Calculated properties

When C on the O site in BiBO3 (bismuth orthoborate) in P21/c (4e site (0.43, 0.61, 0.33)) is calculated with r2SCAN with HSE06 band edges (remark: further charges may be stable), the transition level above valence band (+3/+2) is 1.12 eV, the transition level below conduction band (+3/+2) is 3.31 eV, the transition level above valence band (+2/+1) is 1.57 eV, the transition level below conduction band (+2/+1) is 2.86 eV, the transition level above valence band (+1/0) is 1.99 eV and the transition level below conduction band (+1/0) is 2.44 eV. We ran PET-MAD-S 1.6 (machine-learned potential) on SnPb7S2Se4Te2 in I4/mmm and found that its energy of formation is -0.6 eV per atom. Measurements on TlSbS2 (P-1) find a band gap of 1.67 eV (direct). We ran r2SCAN0 on weissbergite (thallium antimony disulfide) (after r2SCAN+rVV10 structural relaxation) and found that its calculated band gap is 2.7 eV. We ran r2SCAN + SOC on holes in Ba2LaTaO6 in R-3 and found that its highest power factor over relaxation time (300 K) is 30 ×10¹⁰ W/(m K² s), its highest power factor over relaxation time (600 K) is 43 ×10¹⁰ W/(m K² s) and its highest power factor over relaxation time (900 K) is 49 ×10¹⁰ W/(m K² s). We ran r²SCAN on Cu5Au7Sn in Imm2 and found that its calculated band gap is 0.0 eV. When In on the Cd site in ordered CdTe0.25Se0.75 in P-43m is calculated with HSE (remark: further charges may be stable), the transition level above valence band (+1/0) is 1.41 eV and the transition level below conduction band (+1/0) is 0.01 eV. When BaCaFeF7 in P2/c is calculated with r2SCAN+U, the field gradient Vzz (Ba) is 7.68 ×10²¹ V/m², the field gradient's asymmetry (Ba) is 0.37, the quadrupole coupling size (Ba) is 43.8 MHz, the highest NQR line (Ba) is 22.4 MHz, the field gradient Vzz (Fe) is -1.70 ×10²¹ V/m² and the field gradient's asymmetry (Fe) is 0.96. We ran r²SCAN on La6ZnIn5 in Cmmm and found that its electrons per atom (filled shells, In 5s) is 1.2, its band centre from the Fermi level (filled shells, In 5s) is -5.30 eV, its electrons per atom (filled shells, In 5p) is 2.0 and its band centre from the Fermi level (filled shells, In 5p) is -1.38 eV. We ran evGW0@r2SCAN on MgCdHgZnTe4 in Pm and found that its calculated band gap is 1.8 eV. When In0.8125Ga0.1875As/In0.375Ga0.625As0.6875Sb0.3125 on InP(001) is calculated with HSE06 + SOC, the electron barrier from the first layer into the second is 0.282 eV, the hole barrier from the first layer into the second is -0.268 eV, the calculated first layer's gap is 0.421 eV and the calculated second layer's gap is 0.435 eV. When tetragonal zirconia(100) covered by tetragonal ruthenium dioxide (100) is calculated with r2SCAN+rVV10 (remark: this method failed a lab check: work of separation), the work of separation is 1.50 J/m². When Cs2K2ZnSb2 in R-3m is calculated with r2SCAN+rVV10, the mean electron mass is 0.29 electron masses. We ran r2SCAN with HSE06 band edges on N on the S site in Cu2HfTe2S in C2/m (Δμ at the growth limit of lowest defect ΔHf) and found that its formation energy with Fermi level at valence band top (charge 0) is 2.59 eV and its formation energy with Fermi level at valence band top (charge -1) is 2.61 eV. We ran HSE on a random alloy of (AlxAs1−x)2O3 (x = 0.625) in R-3c (remark: The cell didn't keep the structure that is given, since its atoms moved up to 2.1 Å from their sites, so its values are those of a distorted form; The semilocal gap was 0.09 eV narrower at other k-points than at the end members' valleys, so the gap is too wide by about that) and found that its calculated band gap with spin-orbit coupling is 4.30 eV. When Tm2BeB3C2 in Pmc21 is calculated with r²SCAN, the share of the positive part of the expansion at 300 K that modes with a negative Grüneisen parameter cancel, by r2SCAN is 0.00 % and the mean linear thermal expansion at 300 K in the full quasi-harmonic approximation by r2SCAN is 6.8 10⁻⁶/K. We ran r²SCAN on La5Pt2Si2 in Cmce and found that its states at the Fermi level per eV per atom of its element (La 5d) is 1.06, its states at the Fermi level per eV per atom of its element (La 4f) is 0.11, its states at the Fermi level per eV per atom of its element (Pt 5d) is 0.16 and its states at the Fermi level per eV per atom of its element (Si 3p) is 0.33. We ran r²SCAN on La2Zr2O7 (lanthanum zirconium oxide) in C2/m and found that its electrons per atom (filled shells, La 5d) is 1.1, its band centre from the valence band top (filled shells, La 5d) is -1.97 eV, its electrons per atom (filled shells, La 4f) is 0.2, its band centre from the valence band top (filled shells, La 4f) is -1.10 eV, its electrons per atom (filled shells, Zr 4d) is 1.8 and its band centre from the valence band top (filled shells, Zr 4d) is -2.17 eV. We ran r2SCAN+U on BiCu3Mn4O12 in Im-3 and found that its volume is 10 Å³ per atom. We ran HSE on Cs2YbCdBi2 in P-4m2 and found that its calculated least direct gap is 0.86 eV, its calculated band gap with spin-orbit coupling is 0.37 eV and its calculated least direct gap with spin-orbit coupling is 0.46 eV. When LiTaO2F2 in P21/c is calculated with r²SCAN, the energy above hull is 7 meV/atom, the cohesive energy is 6.07 eV/atom, the density is 6.31 g/cm³ and the formation energy with spin-orbit coupling is -3.236 eV/atom. We ran r²SCAN on CaHfO3 (calcium hafnium oxide) in R-3 and found that its volume is 13 Å³ per atom. When a random alloy of (InxSc1−x)2O3 (x = 0.104) in Ia-3 is calculated with HSE, the calculated band gap with spin-orbit coupling is 5.63 eV. When a tetragonal magnesium silicon arsenide (001)/cubic zinc selenide (100) stack, coincidence cell 2 is calculated with HSE (remark: not checked against measurements), the valence offset (film less substrate) is 0.44 eV and the conduction offset (film less substrate) is -0.16 eV. When FeIr2 in Cmcm is calculated with r²SCAN, the largest spin moment within a sphere is 3.04 μB. We ran r2SCAN+U on Ca3ZnMnO6 in R-3c (300 K) and found that its lattice thermal conductivity is 3.7 W/(m K), its isotopically pure lattice thermal conductivity is 3.7 W/(m K), its lattice thermal conductivity in 100 nm grains is 3.1 W/(m K), its lattice thermal diffusivity is 1.3 mm²/s, its isochoric heat capacity is 2.87 MJ/(m³ K) and its heat capacity weighted anharmonic linewidth percent of frequency is 3.2. When CdSiAsP in I212121 is calculated with Boltzmann equation in r2SCAN, the mean lattice thermal conductivity at 300 K by the Boltzmann equation in r2SCAN is 8.79 W/(m K), the lattice thermal conductivity in its worst direction at 300 K by the Boltzmann equation in r2SCAN is 8.37 W/(m K), the ratio of the best direction's lattice thermal conductivity to the worst's at 300 K by the Boltzmann equation in r2SCAN is 1.10, the mean width of the phonons, as a share of their frequency, at 300 K by the Boltzmann equation in r2SCAN is 1.00 % and the share of the lattice thermal conductivity that is tunnelling between modes at 300 K by the Boltzmann equation in r2SCAN is 1.00 %. We ran r2SCAN+rVV10 with HSE06 band edges on a tetragonal zinc germanium phosphide (110)/rhombohedral lanthanum aluminate (11-20) stack and found that its valence offset (film less substrate) is 3.47 eV and its conduction offset (film less substrate) is 0.0894 eV. When ordered Sc0.75Ga0.25N in C2/m is calculated with r²SCAN, the lowest optical phonon at the zone centre (negative if imaginary) is 104.1 cm⁻¹. When Y6C2SeS3 in C2/m is calculated with r²SCAN, the mean Bader charge (Y) is 1.81 e, the mean Bader charge (C) is -2.36 e, the mean Bader charge (Se) is -1.49 e and the mean Bader charge (S) is -1.55 e. When LaMgAl in P-62m is calculated with r²SCAN, the shear modulus is 34.7 GPa, the Young's modulus is 84.2 GPa, the Poisson ratio is 0.21, the density is 3.92 g/cm³, the hydrostatic bulk modulus is 48.7 GPa and the universal anisotropy index is 0.48. We ran r²SCAN on Ba3Hf2TiO9 in P-3m1 (300 K) and found that its lattice thermal conductivity is 6.0 W/(m K), its isotopically pure lattice thermal conductivity is 6.0 W/(m K), its lattice thermal conductivity in 100 nm grains is 4.4 W/(m K), its lattice thermal diffusivity is 2.4 mm²/s, its isochoric heat capacity is 2.46 MJ/(m³ K) and its heat capacity weighted anharmonic linewidth percent of frequency is 2.2. When Pd3PtIn2Te6 in P-3m1 is calculated with r2SCAN+rVV10, the volume is 25 Å³ per atom.